crystal  space group  case  functional  distance from Sb to its farthest first-shell neighbor [angstrom]  lattice strain perpendicular to the (100) planes [%]
calcium bismuth antimonide (Ca2BiSb2)  No. 71  (100) biaxial strain, ε = +1.2%  DFT (r2SCAN)  3.474  -1.105